DFT results

r2SCAN+rVV10 gives monoclinic MgInF3 (C2/m, monoclinic) a maximum phonon wavenumber of 599 cm-1, a frequency of the highest longitudinal optical (LO) mode at the Γ point of 599 cm-1, a mean vibrational frequency of 249 cm-1, a T_D derived from the average phonon frequency of 477 K, a largest gap in the phonon spectrum of 10 cm-1 and a zero-point vibrational energy (ZPVE) of 46.3 meV atom⁻¹.
r2SCAN predicts that monoclinic NaPtF5 (C2/c, monoclinic) has a binding energy per atom relative to free atoms (SOC included) of 3.50 eV per atom.
r2SCAN predicts that orthorhombic Mg2Al4Si5O18 (Cccm, orthorhombic) has a specific heat c_v at 298 K of 0.773 J g⁻¹ K⁻¹.
r2SCAN gives orthorhombic ScTi3N4 (Cmmm, orthorhombic) a zz component of the Sc electric-field-gradient tensor in its principal axis system of 0.16 ×10²¹ V/m², an electric field gradient asymmetry η at the scandium nucleus of 0.61, a Sc quadrupolar coupling magnitude of 0.872 MHz and a position of the highest-frequency peak in the scandium NQR spectrum of 0.179 MHz.